Computed values

- strontium monofluoride (Fddd, no. 70): r²SCAN unit-cell volume (Z = 16) 847.4 Å³
- Ca₂Pd₂Sn₃Pb (Cm, no. 8): GGA-PBEsol cell volume 370.3 Å³, number of atoms in the cell 16
- RbAu₄In₆ (P-6m2, no. 187): GGA-PBEsol cell volume (11 atoms) 253.4 Å³
- Pd3Ag (P63/mmc): EAM (force field) volume of the unit cell 122.1 Å³, number of formula units Z 2
- B32 NaIn: r²SCAN cell volume V (Z = 8) 390.7 Å³, volume per atom 24.42 Å³
- In₂Al₂PSb₃ (Pmm2, no. 25): GGA-PBE unit cell volume 241.7 Å³, number of formula units Z 1
- rock-salt niobium carbide (Fm-3m, no. 225): GGA-PBE cell volume V (8 atoms) 90.08 Å³
- skutterudite LaRu₄Sb₁₂: PET-OMAD-S (machine-learned potential) volume of the unit cell 794.4 Å³, number of formula units Z 2
- spinel Y₂CdTe₄: r²SCAN unit cell volume 1999 Å³, number of atoms in the cell 56, volume per atom 35.69 Å³
- HgYAuGa (F-43m, no. 216): r²SCAN unit cell volume 330.7 Å³, number of formula units Z 4
- ScHfAg (Pnma): GGA-PBEsol cell volume V (Z = 4) 241.6 Å³
- Ba₆PdAg₅ (Cmmm, no. 65): MACE-MPA-0 (machine-learned potential) cell volume (Z = 2) 824.3 Å³
- ScHTeSe (Cmc2₁, no. 36): MACE-MPA-0+D3(BJ) (machine-learned potential) (remark: doubtful: it relaxed to a cell whose proportions differ from the given one's by over 8%) unit cell volume 355.6 Å³, number of formula units Z 4
- ordered SrTi₀.₅Zr₀.₅O₃ (P4/mmm, no. 123): GGA-PBE unit-cell volume 133.6 Å³, number of atoms in the cell 10
- Ag2SnCl6 (Fm-3m): GGA-PBEsol unit cell volume (36 atoms) 852.3 Å³
- PbGe5 (C2/m): WC volume of the conventional unit cell 626.5 Å³, number of atoms in the cell 24, volume per atom 26.10 Å³
- Mn2Pt3Ni3 (P63/mmc): GGA-PBE cell volume (Z = 2) 215.0 Å³
- Cu3Al (I4/mmm): GGA-PBEsol cell volume (Z = 2) 95.92 Å³
- FePb2TaO6 (C2/m): GGA-PBEsol conventional cell volume 253.0 Å³, number of atoms in the cell 20
- TiNiSb (F-43m): r²SCAN unit-cell volume 206.5 Å³, number of atoms in the cell 12
- CaCdPH (P63mc): r²SCAN volume of the unit cell 152.2 Å³, number of formula units Z 2
- RbTlHfF₆ (P312, no. 149): r²SCAN cell volume V 192.3 Å³, number of atoms in the cell 9
- NaLaZr₂O₆ (C2/c, no. 15): HSE cell volume V 680.8 Å³, number of formula units Z 4
- LuScS₂O₆ClF (Pm, no. 6): r²SCAN volume of the unit cell (Z = 1) 195.5 Å³
- Ni₂InSn₃ (Pn-3m, no. 224): GGA-PBEsol unit-cell volume 234.4 Å³, number of atoms in the cell 12, volume per atom 19.53 Å³
- CsRbH₄P₂O₈ (Pm, no. 6): MACE-MPA-0 (machine-learned potential) unit cell volume 237.2 Å³, number of formula units Z 1
- HfTaZnGa₄Si (Pmm2, no. 25): r²SCAN cell volume V (8 atoms) 126.1 Å³, volume per atom 15.76 Å³
- In₅B₂P₅As₂ (Imm2, no. 44): GGA-PBEsol cell volume V (28 atoms) 602.8 Å³
- Fe6IrSn (C2/m): MACE-MPA-0 (machine-learned potential) unit cell volume (Z = 2) 213.3 Å³
- SrGa₂Al₂ (I4/mmm, no. 139): r²SCAN unit cell volume (10 atoms) 217.4 Å³
- lithium tetraiodoaluminate (I-4, no. 82): HSE volume of the unit cell (12 atoms) 521.8 Å³, volume per atom 43.48 Å³
- D024 ZrPd3 (P63/mmc): OFR2 unit cell volume (Z = 4) 252.3 Å³